Calculated properties

Crystal & Symmetry & Functional & Remark & Result \\
\hline
Sc$_{2}$CS & R-3m & PET-MAD-S 1.6 (machine-learned potential) & - & unit cell volume (hexagonal axes) 183.3 Å³; number of atoms in the cell 12 \\
TaMo3 & Cmmm & DFT-PBEsol & - & unit-cell volume (Z = 2) 126.8 Å³ \\
Na2CdI4 & I-42m & BEEF-vdW & doubtful: it relaxed to a cell whose proportions differ from the given one's by over 8% & unit cell volume (Z = 2) 676.7 Å³ \\
Ni$_{2}$SnSb & P-6m2 & DFT (r2SCAN) & - & unit-cell volume 67.98 Å³; number of atoms in the cell 4; volume per atom 16.99 Å³ \\
YMnAl$_{2}$ & Cmcm & hybrid DFT (HSE06) & - & volume of the unit cell 319.4 Å³; number of formula units Z 4; volume per atom 19.97 Å³ \\
Ti$_{2}$Nb & I4/mmm & DFT (r2SCAN) & - & unit cell volume 104.3 Å³; number of formula units Z 2; volume per atom 17.38 Å³ \\
NiRhPdGa & F-43m & DFT (LDA) & - & unit-cell volume (Z = 4) 202.6 Å³; volume per atom 12.66 Å³ \\
bismuth magnesium titanate (Bi$_{2}$MgTiO$_{6}$) & R3 & DFT (r2SCAN) & - & unit cell volume (hexagonal axes) 378.3 Å³; number of atoms in the cell 30; volume per atom 12.61 Å³ \\
Pd7Cu4Ga & P-3m1 & DFT (r2SCAN) & - & unit cell volume 164.8 Å³; number of formula units Z 1; volume per atom 13.73 Å³ \\
ScMn$_{6}$Ge$_{6}$ & P6/mmm & DFT (r2SCAN) & - & conventional cell volume 184.0 Å³; number of atoms in the cell 13; volume per atom 14.15 Å³ \\
SrSnF$_{6}$ & Fm-3m & SevenNet-0 (machine-learned potential) & - & volume of the conventional unit cell (Z = 4) 684.9 Å³ \\
titanium (Ti) & P6/mmm & spline MEAM (force field) & - & volume of the conventional unit cell (3 atoms) 51.72 Å³ \\
V$_{6}$Si$_{5}$ & Ibam & DFT (r2SCAN) & - & conventional cell volume (44 atoms) 568.9 Å³; volume per atom 12.93 Å³ \\
Ca$_{5}$Pt$_{3}$ & I4/mcm & DFT (r2SCAN) & - & unit cell volume 774.7 Å³; number of atoms in the cell 32 \\
GaAlSb$_{2}$ & P-4m2 & DFT (LDA) & - & unit cell volume 112.3 Å³; number of atoms in the cell 4 \\
cubic ZnIn2S4 & Fd-3m & DFT (r2SCAN) & - & volume of the unit cell 1205 Å³; number of formula units Z 8; volume per atom 21.52 Å³ \\
Ga2NP & P-6m2 & rev-vdW-DF2 & - & conventional cell volume 81.07 Å³; number of formula units Z 1; volume per atom 20.27 Å³ \\
Ba2ZrS4 & I4/mmm & r2SCANh & - & unit cell volume 391.4 Å³; number of atoms in the cell 14 \\
RbKCdSn & Pmmn & DFT (r2SCAN) & - & cell volume V (16 atoms) 640.0 Å³ \\
ZrIrAl5 & P4/mmm & DFT (r2SCAN) & - & volume of the unit cell (Z = 1) 118.9 Å³; volume per atom 16.99 Å³ \\
Zr$_{4}$Sc$_{2}$C$_{3}$ & C2/m & PET-MAD-S 1.6 (machine-learned potential) & - & cell volume 318.7 Å³; number of atoms in the cell 18 \\
Sr$_{2}$SiS$_{4}$ & Pnma & DFT (r2SCAN) & - & unit cell volume (Z = 4) 786.8 Å³ \\
ZrVAs & Fmmm & hybrid DFT (HSE06) & - & unit cell volume (24 atoms) 393.2 Å³; volume per atom 16.38 Å³ \\
RbCs2NbO4 & I-42m & DFT (r2SCAN) & - & unit cell volume (Z = 2) 424.0 Å³; volume per atom 26.50 Å³ \\